{"compound": "orthorhombic Zr4InSi4", "space_group": "Immm, No. 71", "method": "r2SCAN meta-GGA", "remark": "the crystal is unstable", "energy given off on taking up solid Al [eV per Al atom]": 0.28}